{"compound": "SCl2", "space_group": "P2_12_12_1, no. 19", "method": "r2SCAN+rVV10", "c-axis hole effective mass [mₑ]": 15, "hole effective mass along b [mₑ]": 18, "m_h* along a [mₑ]": 20}
{"compound": "Na2LiScCl6", "space_group": "R3, no. 146", "method": "DFT-r2SCAN", "valence-band hole effective mass within the ab plane [mₑ]": 6.0, "c-axis hole effective mass [mₑ]": 2.8}
{"compound": "Ce4CmO10", "space_group": "I4/mmm", "method": "DFT-r2SCAN", "valence-band hole effective mass within the ab plane [mₑ]": 1.2}
{"compound": "Sr2AsH", "space_group": "P2_1/c, no. 14", "method": "r2SCAN+rVV10", "hole mass 14° off [10−1] [mₑ]": 0.45, "hole effective mass along b [mₑ]": 0.77, "hole mass 16° off [101] [mₑ]": 4.1}
{"compound": "Bi2P4O13", "space_group": "C2/c, no. 15", "method": "DFT-r2SCAN", "c-axis hole effective mass [mₑ]": 2.4, "hole effective mass along b [mₑ]": 3.0, "hole effective mass along a* [mₑ]": 15}
{"compound": "KTaCl2F4", "space_group": "P42/mcm", "method": "DFT-r2SCAN", "valence-band hole effective mass within the ab plane [mₑ]": 6.0}
{"compound": "SmMnO3", "space_group": "Pnma, no. 62", "method": "r2SCAN+U", "hole effective mass along b [mₑ]": 2.0, "m_h* along a [mₑ]": 2.5, "c-axis hole effective mass [mₑ]": 3.7}
{"compound": "CuAlHfS4", "space_group": "Imma, no. 74", "method": "DFT-r2SCAN", "m_h* along a [mₑ]": 0.64, "c-axis hole effective mass [mₑ]": 0.74, "hole effective mass along b [mₑ]": 0.83}
{"compound": "Sr2InPuO6", "space_group": "P2_1/c, no. 14", "method": "DFT-r2SCAN", "effective mass of holes at 9° to the ab-plane normal [mₑ]": 3.0, "hole effective mass along b [mₑ]": 5.6, "m_h at 9° to [100] [mₑ]": 10}
{"compound": "Ba2InSe4", "space_group": "P-1", "method": "r2SCAN+rVV10", "hole mass m_h at 3° off the b-axis [mₑ]": 1.2, "m_h at 2° to [100] [mₑ]": 1.8, "hole effective mass m_h* normal to the (001) plane [mₑ]": 46}
{"compound": "Cs4MnAs2Cl12", "space_group": "R-3m", "method": "r2SCAN+U+rVV10", "valence-band hole effective mass within the ab plane [mₑ]": 1.4, "c-axis hole effective mass [mₑ]": 46}
{"compound": "Ba3CeFe2O8", "space_group": "P-3m1, no. 164", "method": "r2SCAN+U", "valence-band hole effective mass within the ab plane [mₑ]": 11, "c-axis hole effective mass [mₑ]": 5.5}
{"compound": "YVO4", "space_group": "Cmcm, no. 63", "method": "DFT-r2SCAN", "m_h* along a [mₑ]": 0.92, "hole effective mass along b [mₑ]": 3.4, "c-axis hole effective mass [mₑ]": 17}
{"compound": "NaCeCuTe3", "space_group": "Cmcm, no. 63", "method": "r2SCAN+rVV10", "m_h* along a [mₑ]": 0.59, "c-axis hole effective mass [mₑ]": 3.0, "hole effective mass along b [mₑ]": 12}
{"compound": "NaInSn2F8", "space_group": "P2/m, no. 10", "method": "r2SCAN+rVV10", "hole effective mass m_h* normal to the (001) plane [mₑ]": 3.5, "hole effective mass along b [mₑ]": 5.5, "m_h* along a [mₑ]": 14}
{"compound": "Sr3Al2TiO8", "space_group": "P-3m1", "method": "DFT-r2SCAN", "valence-band hole effective mass within the ab plane [mₑ]": 3.6, "c-axis hole effective mass [mₑ]": 13}
{"compound": "K2MgSnPo4", "space_group": "I-42m, no. 121", "method": "r2SCAN+rVV10", "valence-band hole effective mass within the ab plane [mₑ]": 0.65, "c-axis hole effective mass [mₑ]": 0.72}
{"compound": "graftonite-type Mn3(PO4)2", "method": "r2SCAN+U", "c-axis hole effective mass [mₑ]": 1.2, "hole effective mass along a* [mₑ]": 13}
{"compound": "Ba2P6O17", "space_group": "P2_1, no. 4", "method": "DFT-r2SCAN", "hole mass 2° off the c-axis [mₑ]": 26, "hole effective mass along b [mₑ]": 49}
{"compound": "LaRuSbO6", "space_group": "P312", "method": "DFT-r2SCAN", "valence-band hole effective mass within the ab plane [mₑ]": 2.4}
{"compound": "Li5PS4Cl2", "space_group": "Amm2, no. 38", "method": "DFT-r2SCAN", "hole effective mass along b [mₑ]": 0.66, "c-axis hole effective mass [mₑ]": 4.2, "m_h* along a [mₑ]": 5.4}
{"compound": "Li6NBr3", "space_group": "P2_1/c, no. 14", "method": "DFT-r2SCAN", "m_h at 14° to [100] [mₑ]": 9.9, "effective mass of holes at 14° to the ab-plane normal [mₑ]": 15, "hole effective mass along b [mₑ]": 22}
{"compound": "K2GeAs2", "space_group": "Ibam, no. 72", "method": "r2SCAN+rVV10", "c-axis hole effective mass [mₑ]": 0.55, "hole effective mass along b [mₑ]": 2.2, "m_h* along a [mₑ]": 6.4}
{"compound": "LaCuOSe", "space_group": "P4/nmm", "experimental value": "LaCuOSe (P4/nmm): hole mass 1.6 m_e (1.7e+21 carriers per cm³, 298 K, Mg-doped, degenerate p-type, epitaxial film, free-carrier absorption)", "method": "DFT-r2SCAN", "valence-band hole effective mass within the ab plane [mₑ]": 0.64, "c-axis hole effective mass [mₑ]": 3.3}
{"compound": "Sr2SnO2Se2", "space_group": "C2/m, no. 12", "method": "DFT-r2SCAN", "c-axis hole effective mass [mₑ]": 0.40, "hole effective mass along b [mₑ]": 2.2, "hole effective mass along a* [mₑ]": 10}
{"compound": "MgInCrO4", "space_group": "P4_122, no. 91", "method": "r2SCAN+U", "valence-band hole effective mass within the ab plane [mₑ]": 17, "c-axis hole effective mass [mₑ]": 22}
{"compound": "Cs3TiTe3", "space_group": "C2/m, no. 12", "method": "r2SCAN+rVV10", "valence-band hole effective mass at an angle of 3° to the reciprocal axis a* [mₑ]": 18, "hole mass 3° off the c-axis [mₑ]": 36}
{"compound": "YScBrCl2", "space_group": "C2/m, no. 12", "method": "r2SCAN+rVV10", "hole effective mass along b [mₑ]": 6.4, "m_h at 13° to [100] [mₑ]": 24}
{"compound": "Li5TcO5", "space_group": "C2/m", "method": "DFT-r2SCAN", "hole mass 25° off [101] [mₑ]": 1.9, "hole effective mass along b [mₑ]": 11}
{"compound": "Y2TeO6", "space_group": "P321, no. 150", "method": "DFT-r2SCAN", "valence-band hole effective mass within the ab plane [mₑ]": 8.8, "c-axis hole effective mass [mₑ]": 5.5}
{"compound": "Rb2PbCd2Te4", "space_group": "C2/m", "method": "r2SCAN+rVV10", "hole effective mass along b [mₑ]": 0.38, "c-axis hole effective mass [mₑ]": 0.71, "hole effective mass along a* [mₑ]": 44}
{"compound": "FeTh2Se5", "space_group": "C2/c, no. 15", "method": "DFT-r2SCAN", "effective mass of holes at 23° to the ab-plane normal [mₑ]": 2.7, "hole effective mass along [10−1] [mₑ]": 4.3, "hole effective mass along b [mₑ]": 6.2}